{"compound": "AgAu", "space_group": "I41/amd", "method": "DFT (r2SCAN)", "Ag-4d N(E_F) per eV per Ag atom": 0.046, "Au-5d N(E_F) per eV per Au atom": 0.067}
{"compound": "Au₂BiCa", "space_group": "No. 225", "method": "DFT (r2SCAN)", "Ca-3d N(E_F) per eV per Ca atom": 0.34, "Au-5d N(E_F) per eV per Au atom": 0.090, "Bi-6s N(E_F) per eV per Bi atom": 0.051, "Bi-6p N(E_F) per eV per Bi atom": 0.74}
{"compound": "Al₄CoLa", "space_group": "No. 51", "method": "DFT (r2SCAN)", "La-5d N(E_F) per eV per La atom": 0.42, "La-4f N(E_F) per eV per La atom": 0.039, "Co-3d N(E_F) per eV per Co atom": 0.30, "Al-3p N(E_F) per eV per Al atom": 0.080}
{"compound": "Au₅CaGe₂", "space_group": "No. 71", "method": "DFT (r2SCAN)", "Ca-3d N(E_F) per eV per Ca atom": 0.24, "Au-5d N(E_F) per eV per Au atom": 0.091, "Ge-4s N(E_F) per eV per Ge atom": 0.061, "Ge-4p N(E_F) per eV per Ge atom": 0.43}
{"compound": "EuHgSn", "space_group": "P63mc", "method": "DFT (r2SCAN)", "Eu-5d N(E_F) per eV per Eu atom": 0.14, "Eu-4f N(E_F) per eV per Eu atom": 0.099, "Hg-5d N(E_F) per eV per Hg atom": 0.009, "Sn-5s N(E_F) per eV per Sn atom": 0.008, "Sn-5p N(E_F) per eV per Sn atom": 0.098}
{"compound": "BaNi₅Si₂", "space_group": "No. 71", "method": "DFT (r2SCAN)", "Ba-5d N(E_F) per eV per Ba atom": 0.58, "Ni-3d N(E_F) per eV per Ni atom": 0.51, "Si-3p N(E_F) per eV per Si atom": 0.46}
{"compound": "AgPt₉Sn₂", "space_group": "No. 123", "method": "DFT (r2SCAN)", "Pt-5d N(E_F) per eV per Pt atom": 0.88, "Ag-4d N(E_F) per eV per Ag atom": 0.20, "Sn-5s N(E_F) per eV per Sn atom": 0.14, "Sn-5p N(E_F) per eV per Sn atom": 0.15}
{"compound": "AuF", "space_group": "No. 11", "method": "r²SCAN+rVV10", "Au-5d N(E_F) per eV per Au atom": 0.066, "F-2p N(E_F) per eV per F atom": 0.021}
{"compound": "Ti5Ta4Nb", "space_group": "C2/m", "method": "DFT (r2SCAN)", "Ti-3d N(E_F) per eV per Ti atom": 1.38, "Ta-5d N(E_F) per eV per Ta atom": 1.00, "Nb-4d N(E_F) per eV per Nb atom": 1.05}
{"compound": "Co₃Hf₂Si₄", "space_group": "No. 64", "method": "DFT (r2SCAN)", "Hf-5d N(E_F) per eV per Hf atom": 0.57, "Co-3d N(E_F) per eV per Co atom": 0.65, "Si-3p N(E_F) per eV per Si atom": 0.16}
{"compound": "NiPd₂Pt₂Ti", "space_group": "No. 26", "method": "DFT (r2SCAN)", "Ti-3d N(E_F) per eV per Ti atom": 0.38, "Ni-3d N(E_F) per eV per Ni atom": 0.88, "Pd-4d N(E_F) per eV per Pd atom": 0.41, "Pt-5d N(E_F) per eV per Pt atom": 0.37}
{"compound": "Cu₃GeS₃Se", "space_group": "No. 8", "method": "DFT (r2SCAN)", "Cu-3d N(E_F) per eV per Cu atom": 0.67, "Ge-4s N(E_F) per eV per Ge atom": 0.010, "Ge-4p N(E_F) per eV per Ge atom": 0.043, "Se-4p N(E_F) per eV per Se atom": 0.81, "S-3p N(E_F) per eV per S atom": 0.53}
{"compound": "AuGe₂Se₂", "space_group": "No. 12", "method": "r²SCAN+rVV10", "Au-5d N(E_F) per eV per Au atom": 0.11, "Ge-4s N(E_F) per eV per Ge atom": 0.090, "Ge-4p N(E_F) per eV per Ge atom": 0.14, "Se-4p N(E_F) per eV per Se atom": 0.24}
{"compound": "TiNbWZn", "space_group": "P4mm", "method": "DFT (r2SCAN)", "Ti-3d N(E_F) per eV per Ti atom": 0.86, "Nb-4d N(E_F) per eV per Nb atom": 1.12, "W-5d N(E_F) per eV per W atom": 0.76, "Zn-3d N(E_F) per eV per Zn atom": 0.023}
{"compound": "CuY₃", "space_group": "No. 63", "method": "DFT (r2SCAN)", "Y-4d N(E_F) per eV per Y atom": 0.87, "Cu-3d N(E_F) per eV per Cu atom": 0.081}
{"compound": "CoInSn", "space_group": "Fddd", "method": "DFT (r2SCAN)", "Co-3d N(E_F) per eV per Co atom": 0.93, "In-5s N(E_F) per eV per In atom": 0.051, "In-5p N(E_F) per eV per In atom": 0.21, "Sn-5s N(E_F) per eV per Sn atom": 0.054, "Sn-5p N(E_F) per eV per Sn atom": 0.20}
{"compound": "O₆PtScSr₂", "space_group": "No. 12", "method": "DFT (r2SCAN)", "Sr-4d N(E_F) per eV per Sr atom": 0.061, "Pt-5d N(E_F) per eV per Pt atom": 1.36, "Sc-3d N(E_F) per eV per Sc atom": 0.022, "O-2p N(E_F) per eV per O atom": 0.37}
{"compound": "O₁₂Sc₆Ta", "space_group": "No. 148", "method": "DFT (r2SCAN)", "Sc-3d N(E_F) per eV per Sc atom": 0.043, "Ta-5d N(E_F) per eV per Ta atom": 0.030, "O-2p N(E_F) per eV per O atom": 0.64}
{"compound": "Y5Pt", "space_group": "C2/m", "method": "DFT (r2SCAN)", "Y-4d N(E_F) per eV per Y atom": 0.71, "Pt-5d N(E_F) per eV per Pt atom": 0.17}
{"compound": "BiY₄Zn", "space_group": "No. 216", "method": "DFT (r2SCAN)", "Y-4d N(E_F) per eV per Y atom": 0.60, "Zn-3d N(E_F) per eV per Zn atom": 0.013, "Bi-6s N(E_F) per eV per Bi atom": 0.004, "Bi-6p N(E_F) per eV per Bi atom": 0.047}
{"compound": "Y2V4Fe3C3", "space_group": "C2/c", "method": "DFT (r2SCAN)", "Y-4d N(E_F) per eV per Y atom": 0.44, "V-3d N(E_F) per eV per V atom": 0.83, "Fe-3d N(E_F) per eV per Fe atom": 0.48, "C-2p N(E_F) per eV per C atom": 0.087}
{"compound": "Ca₆IrSr₂", "space_group": "No. 225", "method": "DFT (r2SCAN)", "Sr-4d N(E_F) per eV per Sr atom": 1.12, "Ca-3d N(E_F) per eV per Ca atom": 0.50, "Ir-5d N(E_F) per eV per Ir atom": 0.11}
{"compound": "Ga₃InMg₄", "space_group": "No. 123", "method": "DFT (r2SCAN)", "In-5s N(E_F) per eV per In atom": 0.083, "In-5p N(E_F) per eV per In atom": 0.36, "Ga-4s N(E_F) per eV per Ga atom": 0.10, "Ga-4p N(E_F) per eV per Ga atom": 0.34}
{"compound": "Al₄Mn₅Ti", "space_group": "No. 123", "method": "DFT (r2SCAN)", "Ti-3d N(E_F) per eV per Ti atom": 0.60, "Mn-3d N(E_F) per eV per Mn atom": 0.58, "Al-3p N(E_F) per eV per Al atom": 0.19}
{"compound": "Fe₅LuP₃", "space_group": "No. 62", "method": "DFT (r2SCAN)", "Lu-5d N(E_F) per eV per Lu atom": 0.27, "Lu-4f N(E_F) per eV per Lu atom": 0.004, "Fe-3d N(E_F) per eV per Fe atom": 0.63, "P-3p N(E_F) per eV per P atom": 0.14}
{"compound": "Y6BiTe5", "space_group": "C2/m", "method": "r²SCAN+rVV10", "Y-4d N(E_F) per eV per Y atom": 0.86, "Bi-6s N(E_F) per eV per Bi atom": 0.007, "Bi-6p N(E_F) per eV per Bi atom": 0.12, "Te-5s N(E_F) per eV per Te atom": 0.008, "Te-5p N(E_F) per eV per Te atom": 0.074}
{"compound": "B₂Ir₅Mg₃", "space_group": "No. 127", "method": "DFT (r2SCAN)", "Ir-5d N(E_F) per eV per Ir atom": 0.36, "B-2p N(E_F) per eV per B atom": 0.18}
{"compound": "Ca₇Mg₅Sr", "space_group": "No. 44", "method": "DFT (r2SCAN)", "Sr-4d N(E_F) per eV per Sr atom": 0.96, "Ca-3d N(E_F) per eV per Ca atom": 0.77}
{"compound": "Pd₉PtSn₂", "space_group": "No. 123", "method": "DFT (r2SCAN)", "Pd-4d N(E_F) per eV per Pd atom": 0.57, "Pt-5d N(E_F) per eV per Pt atom": 0.88, "Sn-5s N(E_F) per eV per Sn atom": 0.075, "Sn-5p N(E_F) per eV per Sn atom": 0.26}
{"compound": "Ta2NiGe", "space_group": "P-1", "method": "DFT (r2SCAN)", "Ta-5d N(E_F) per eV per Ta atom": 0.83, "Ni-3d N(E_F) per eV per Ni atom": 0.66, "Ge-4s N(E_F) per eV per Ge atom": 0.026, "Ge-4p N(E_F) per eV per Ge atom": 0.15}
{"compound": "Zn5Al", "space_group": "Cmmm", "method": "DFT (r2SCAN)", "Zn-3d N(E_F) per eV per Zn atom": 0.011, "Al-3p N(E_F) per eV per Al atom": 0.36}
{"compound": "RuY₂", "space_group": "No. 139", "method": "r²SCAN+rVV10", "Y-4d N(E_F) per eV per Y atom": 0.35, "Ru-4d N(E_F) per eV per Ru atom": 0.23}